* Al2SeSCl2 (Pm): HSE06+D3 conventional cell volume (6 atoms) 151.9 Å³, volume per atom 25.32 Å³
* KSrRhNbO6 (Fdd2): r2SCAN unit cell volume 1986 Å³, number of atoms in the cell 160
* B2 CaCd (Pm-3m): r2SCAN volume of the conventional unit cell 55.64 Å³, number of atoms in the cell 2
* Ga2SbCl (R-3m): PBEsol unit cell volume (hexagonal axes) 286.1 Å³, number of formula units Z 3, volume per atom 23.84 Å³
* PbMg4Te3Se2 (C2/m): SOGGA conventional cell volume (Z = 2) 494.7 Å³
* VWCN (Pm): MACE-MPA-0 (machine-learned potential) unit cell volume (Z = 2) 77.19 Å³
* Nb4Tc2O17 (P321): r2SCAN conventional cell volume 357.7 Å³, number of formula units Z 1
* DyZrB4 (P6/mmm): r2SCAN unit cell volume (6 atoms) 66.72 Å³
* TiSi (titanium monosilicide) (Cmmm): PBE unit-cell volume (Z = 2) 58.64 Å³
* Y2PaRu2 (C2/c): r2SCAN cell volume V (Z = 4) 460.0 Å³
* B6PAs3Sb2 (P3m1): PBEsol unit cell volume (Z = 1) 175.0 Å³
* Ti2FeCoSi (Cm): r2SCAN unit cell volume 650.5 Å³, number of formula units Z 10
* VCr3Ru4 (Im-3m): PET-OMat-S (machine-learned potential) unit cell volume 214.5 Å³, number of formula units Z 2
* TlAlPAs (Pmm2): r2SCAN unit-cell volume 200.1 Å³, number of formula units Z 2
* Th3As4 (R-3m): r2SCAN+rVV10 unit cell volume (hexagonal axes) 586.5 Å³, number of atoms in the cell 21
* VRuRhPt (Pmmm): LDA unit cell volume 53.07 Å³, number of atoms in the cell 4